DFT results

r2SCAN+U predicts that Mo8PtCo7Sr16O48 (space group P-1) has an energy relative to competing phases of 28 meV per atom.

r2SCAN+rVV10 predicts that Ta2AgYTe6 (space group P-1) has an energy relative to competing phases of 40 meV per atom.

r²SCAN gives BaCs12I14 (space group R-3) an energy relative to competing phases of 20 meV per atom.

r²SCAN predicts that CaAl5P3 (space group P21/m) has an energy relative to competing phases of 62 meV per atom.

r²SCAN gives MgB12H9 (space group P1) an energy relative to competing phases of 26 meV per atom.

r²SCAN gives Re2B2C (space group P63/mmc) (remark: with spin-orbit coupling) an energy relative to competing phases of 67 meV per atom.

r2SCAN+U gives Mn5Cu3LiO12 (space group I212121) an energy relative to competing phases of 22 meV per atom.

r²SCAN gives AlB2-type tantalum diboride (space group P6/mmm) (remark: with spin-orbit coupling) an energy relative to competing phases of 71 meV per atom.

r²SCAN predicts that SnZnCuAgTe4 (space group I-4) has an energy relative to competing phases of 5 meV per atom.